First-principles data

the cerium osmium phosphide CeOs4P12 [#204] was studied in vdW-DF3-opt2, where its volume of the unit cell (Z = 2) equals 531.4 Å³.